Simulation summary

crystal  space group  functional  result
BaLaAu2Zn2  P-3m1  r2SCAN  free-carrier plasma energy without interband screening 4.17 eV; minimum unscreened plasma energy over polarizations 2.71 eV; position of the lowest plasmon resonance 10.58 eV; −ε1/ε2 at 633 nm 1.3; solar absorptance αs (opaque) 32 %; visible transmittance T_vis at a film thickness of 10 nm 44 %
V6GaAs  Pm-3  r2SCAN  free-carrier plasma energy without interband screening 3.40 eV; position of the lowest plasmon resonance 20.63 eV; solar absorptance αs (opaque) 38 %; visible transmittance T_vis at a film thickness of 10 nm 15 %; mean interband ε″ (800–2500 nm) 45